DFT results

Formula & Space group & Theory & Result \\
\hline
MgAl₂SnSb₄ & I4̄2m, tetragonal & r2SCAN+rVV10 & total magnetic moment 0.00 μB per formula unit \\
Sc₇Hg₂B₁₂ & P3̄m1, trigonal & DFT-PBEsol & magnetic moment per formula unit 0.00 μB \\